Computed values

ZrMnY2S6 in R3, #146
functional: GGA-PBEsol
volume of the unit cell (hexagonal axes): 658.9 Å³
number of formula units Z: 3